First-principles data

## CuAu-ordered In$_{0.5}$Al$_{0.5}$As
r2SCAN+rVV10 and r2SCAN results
mean energy of the longitudinal polar phonons: 34 meV

## tetragonal AgAlGeTe$_{4}$ in No. 82
r2SCAN+rVV10 and r2SCAN results
mean energy of the longitudinal polar phonons: 23 meV

## monoclinic ordered Bi$_{2}$Se$_{0.5}$S$_{2.5}$ in No. 12
r2SCAN+rVV10 and r2SCAN results
mean energy of the longitudinal polar phonons: 23 meV

## SrBiCuS3 in Cmcm
DFT-r2SCAN results
mean energy of the longitudinal polar phonons: 27 meV